We ran r2SCAN meta-GGA on Al1 Au6 Ca1 [P4/mmm] and found that its permittivity at 633 nm (ε1) is -15 and its permittivity at 633 nm (ε2) is 11. When La4 N1 Zn2 [C2/m] is calculated with r2SCAN meta-GGA, the permittivity at 633 nm (ε1) is -9.2 and the permittivity at 633 nm (ε2) is 16. When Nb3 Ta8 [C2/m] is calculated with r2SCAN meta-GGA, the permittivity at 633 nm (ε1) is -3.6 and the permittivity at 633 nm (ε2) is 8.0. When Cu7 Mg3 Si4 [C2/m] is calculated with r2SCAN meta-GGA, the permittivity at 633 nm (ε1) is -6.4 and the permittivity at 633 nm (ε2) is 22. When Ag9ZnGa2 [P4/mmm] is calculated with r2SCAN meta-GGA, the permittivity at 633 nm (ε1) is -21 and the permittivity at 633 nm (ε2) is 6.8. We ran r2SCAN meta-GGA on Ag1 Pb1 Sm1 [P6<sub>3</sub>mc] and found that its permittivity at 633 nm (ε1) is 4.6 and its permittivity at 633 nm (ε2) is 30. We ran r2SCAN meta-GGA on Ca1 Ge2 Ni1 [Immm] and found that its permittivity at 633 nm (ε1) is -1.9 and its permittivity at 633 nm (ε2) is 16. We ran r2SCAN meta-GGA on MgRhCu2 [I-4m2] and found that its permittivity at 633 nm (ε1) is -4.1 and its permittivity at 633 nm (ε2) is 19. When TaNbRhIr [I-4m2] is calculated with r2SCAN meta-GGA, the permittivity at 633 nm (ε1) is 13 and the permittivity at 633 nm (ε2) is 24. We ran r2SCAN meta-GGA on Nb1 Pd1 Si1 [Pnma] and found that its permittivity at 633 nm (ε1) is 6.5 and its permittivity at 633 nm (ε2) is 23. We ran r2SCAN+rVV10 on Sb3Te2S2 [C2/m] and found that its permittivity at 633 nm (ε1) is 1.5 and its permittivity at 633 nm (ε2) is 21. When TiRhIrCu [Pmmm] is calculated with r2SCAN meta-GGA, the permittivity at 633 nm (ε1) is 17 and the permittivity at 633 nm (ε2) is 46. When Ti1 Zr2 [Pnma] is calculated with r2SCAN meta-GGA, the permittivity at 633 nm (ε1) is -5.5 and the permittivity at 633 nm (ε2) is 30. We ran r2SCAN meta-GGA on Mo4SiB [P4/mcc] and found that its permittivity at 633 nm (ε1) is -0.04 and its permittivity at 633 nm (ε2) is 28. When ZrNiAl3 [P21/m] is calculated with r2SCAN meta-GGA, the permittivity at 633 nm (ε1) is 3.5 and the permittivity at 633 nm (ε2) is 22. When Hf4 Ni1 Si1 [I422] is calculated with r2SCAN meta-GGA, the permittivity at 633 nm (ε1) is -6.5 and the permittivity at 633 nm (ε2) is 16. We ran r2SCAN meta-GGA on Al2 Mn1 Ru3 [Cmmm] and found that its permittivity at 633 nm (ε1) is 0.06 and its permittivity at 633 nm (ε2) is 16. When P1 Ta1 V1 [Pnma] is calculated with r2SCAN meta-GGA, the permittivity at 633 nm (ε1) is -0.33 and the permittivity at 633 nm (ε2) is 25. We ran r2SCAN meta-GGA on Ag1 Cu3 Ga4 La2 [P-4m2] and found that its permittivity at 633 nm (ε1) is -5.9 and its permittivity at 633 nm (ε2) is 15. When Co5 Fe2 Ti1 [I4/mmm] is calculated with r2SCAN meta-GGA, the permittivity at 633 nm (ε1) is 9.6 and the permittivity at 633 nm (ε2) is 26. When Ag2 Ba4 Ir1 [C2/m] is calculated with r2SCAN meta-GGA, the permittivity at 633 nm (ε1) is 0.14 and the permittivity at 633 nm (ε2) is 13. When Au2 Ca1 Zn6 [P4/mmm] is calculated with r2SCAN meta-GGA, the permittivity at 633 nm (ε1) is -19 and the permittivity at 633 nm (ε2) is 16. When Pt3 W1 [Pmmn] is calculated with r2SCAN meta-GGA, the permittivity at 633 nm (ε1) is 16 and the permittivity at 633 nm (ε2) is 38. When BaSr3Nb4O12 [P4/mmm] is calculated with r2SCAN meta-GGA, the permittivity at 633 nm (ε1) is -1.5 and the permittivity at 633 nm (ε2) is 0.31. When Ca4IrZn [C2/c] is calculated with r2SCAN meta-GGA, the permittivity at 633 nm (ε1) is -8.0 and the permittivity at 633 nm (ε2) is 11. When Sr2Cu3InGe4 [P-4m2] is calculated with r2SCAN meta-GGA, the permittivity at 633 nm (ε1) is 4.3 and the permittivity at 633 nm (ε2) is 14. We ran r2SCAN meta-GGA on Ag3 Ba2 Mg1 Zn4 [P-4m2] and found that its permittivity at 633 nm (ε1) is -14 and its permittivity at 633 nm (ε2) is 9.5. When Ba2Mg5Zn4 [C2/m] is calculated with r2SCAN meta-GGA, the permittivity at 633 nm (ε1) is -11 and the permittivity at 633 nm (ε2) is 15. When Al7 Sc1 [Fm-3m] is calculated with r2SCAN meta-GGA, the permittivity at 633 nm (ε1) is -27 and the permittivity at 633 nm (ε2) is 33. When Al1 Cu1 La6 [I4/mmm] is calculated with r2SCAN meta-GGA, the permittivity at 633 nm (ε1) is -8.7 and the permittivity at 633 nm (ε2) is 22. We ran r2SCAN meta-GGA on Cu2Au4GaSb [R-3m] and found that its permittivity at 633 nm (ε1) is -16 and its permittivity at 633 nm (ε2) is 19. We ran r2SCAN meta-GGA on Ca1 Ga1 Ir1 Sn1 [C2/m] and found that its permittivity at 633 nm (ε1) is -3.4 and its permittivity at 633 nm (ε2) is 15.